Calculated properties

We ran PBEsol+DMFT on TiIrGe (space group P-6m2) and found that its γ_el is 5.379 mJ/(mol K²).
When MoIr3 (space group P63/mmc) is calculated with PBEsol+DMFT, the γ_el is 6.060 mJ/(mol K²).